First-principles data

When BaBPO5 (space group P3121) (at 300 K) is calculated with r²SCAN, the lattice thermal conductivity is 2.4 W m⁻¹ K⁻¹, the isotopically pure lattice thermal conductivity is 2.4 W m⁻¹ K⁻¹, the lattice thermal conductivity including grain-boundary scattering (100 nm grains) is 2.0 W m⁻¹ K⁻¹, the lattice contribution to the thermal diffusivity is 1.2 mm²/s, the heat capacity at constant volume (Cv) is 1.99 MJ/(m³ K) and the heat-capacity-weighted anharmonic phonon linewidth as a percentage of frequency is 2.5.
When HfSrTeO6 (space group P-31c, No. 163) (absolute temperature 600 K) is calculated with r²SCAN, the lattice thermal conductivity is 2.9 W m⁻¹ K⁻¹, the isotopically pure lattice thermal conductivity is 2.9 W m⁻¹ K⁻¹, the lattice thermal conductivity including grain-boundary scattering (100 nm grains) is 2.3 W m⁻¹ K⁻¹, the lattice contribution to the thermal diffusivity is 1.1 mm²/s, the heat capacity at constant volume (Cv) is 2.59 MJ/(m³ K) and the heat-capacity-weighted anharmonic phonon linewidth as a percentage of frequency is 3.1.
When hexagonal tungsten carbide (absolute temperature 600 K) is calculated with r²SCAN (remark: metallic, and in good metals electrons carry most of the heat; by r2SCAN, their part is 57 W/(m K) at 300 K; the lattice part leaves out scattering by electrons, so may be too high), the lattice thermal conductivity is 220 W m⁻¹ K⁻¹, the isotopically pure lattice thermal conductivity is 370 W m⁻¹ K⁻¹, the lattice thermal conductivity including grain-boundary scattering (100 nm grains) is 68 W m⁻¹ K⁻¹, the lattice contribution to the thermal diffusivity is 61 mm²/s, the heat capacity at constant volume (Cv) is 3.58 MJ/(m³ K) and the heat-capacity-weighted anharmonic phonon linewidth as a percentage of frequency is 0.14.
We ran r²SCAN on RhMgCuF6 (space group P42nm, No. 102) (absolute temperature 300 K) and found that its lattice thermal conductivity is 3.1 W m⁻¹ K⁻¹, its isotopically pure lattice thermal conductivity is 3.1 W m⁻¹ K⁻¹, its lattice thermal conductivity including grain-boundary scattering (100 nm grains) is 2.6 W m⁻¹ K⁻¹, its lattice contribution to the thermal diffusivity is 1.0 mm²/s, its heat capacity at constant volume (Cv) is 2.99 MJ/(m³ K) and its heat-capacity-weighted anharmonic phonon linewidth as a percentage of frequency is 3.6.
When BeAs2 (space group C2/c, No. 15) (absolute temperature 300 K) is calculated with r²SCAN, the κ_lat (a axis) is 48 W m⁻¹ K⁻¹, the lattice thermal conductivity κl in the b direction is 46 W m⁻¹ K⁻¹ and the lattice thermal conductivity along [001] is 41 W m⁻¹ K⁻¹.
When Ni2ScTaO6 (space group R3) (at 300 K) is calculated with r2SCAN+U, the κ_lat (a axis) is 9.5 W m⁻¹ K⁻¹, the lattice thermal conductivity κl in the b direction is 9.5 W m⁻¹ K⁻¹ and the lattice thermal conductivity along [001] is 9.4 W m⁻¹ K⁻¹.
When manganese thiogallate (MnGa2S4) (space group P-42m, No. 111) (absolute temperature 300 K) is calculated with r²SCAN, the κ_lat (a axis) is 18 W m⁻¹ K⁻¹, the lattice thermal conductivity κl in the b direction is 18 W m⁻¹ K⁻¹ and the lattice thermal conductivity along [001] is 9.4 W m⁻¹ K⁻¹.
When PaNa5S5 (space group C2/m, No. 12) (absolute temperature 600 K) is calculated with r²SCAN, the κ_lat (a axis) is 1.5 W m⁻¹ K⁻¹, the lattice thermal conductivity κl in the b direction is 2.1 W m⁻¹ K⁻¹ and the lattice thermal conductivity along [001] is 1.2 W m⁻¹ K⁻¹.
When BaNiMo2O8 (space group R-3) (at 600 K) is calculated with r2SCAN+U, the lattice thermal conductivity is 1.1 W m⁻¹ K⁻¹, the isotopically pure lattice thermal conductivity is 1.1 W m⁻¹ K⁻¹, the lattice thermal conductivity including grain-boundary scattering (100 nm grains) is 1.0 W m⁻¹ K⁻¹, the lattice contribution to the thermal diffusivity is 0.40 mm²/s, the heat capacity at constant volume (Cv) is 2.66 MJ/(m³ K) and the heat-capacity-weighted anharmonic phonon linewidth as a percentage of frequency is 7.9.
We ran r2SCAN+rVV10 on TbTlS2 (space group R-3m, No. 166) (absolute temperature 300 K) and found that its κ_lat (a axis) is 2.4 W m⁻¹ K⁻¹, its lattice thermal conductivity κl in the b direction is 2.4 W m⁻¹ K⁻¹ and its lattice thermal conductivity along [001] is 1.4 W m⁻¹ K⁻¹.
We ran r²SCAN on MoLa6O12 (space group R-3, No. 148) (absolute temperature 300 K) and found that its lattice thermal conductivity is 3.1 W m⁻¹ K⁻¹, its isotopically pure lattice thermal conductivity is 3.1 W m⁻¹ K⁻¹, its lattice thermal conductivity including grain-boundary scattering (100 nm grains) is 2.2 W m⁻¹ K⁻¹, its lattice contribution to the thermal diffusivity is 1.4 mm²/s, its heat capacity at constant volume (Cv) is 2.16 MJ/(m³ K) and its heat-capacity-weighted anharmonic phonon linewidth as a percentage of frequency is 3.3.
When gallium tantalate (GaTaO4) (space group Pna21, No. 33) (absolute temperature 600 K) is calculated with r²SCAN, the lattice thermal conductivity is 2.6 W m⁻¹ K⁻¹, the isotopically pure lattice thermal conductivity is 2.6 W m⁻¹ K⁻¹, the lattice thermal conductivity including grain-boundary scattering (100 nm grains) is 2.2 W m⁻¹ K⁻¹, the lattice contribution to the thermal diffusivity is 0.71 mm²/s, the heat capacity at constant volume (Cv) is 3.57 MJ/(m³ K) and the heat-capacity-weighted anharmonic phonon linewidth as a percentage of frequency is 5.4.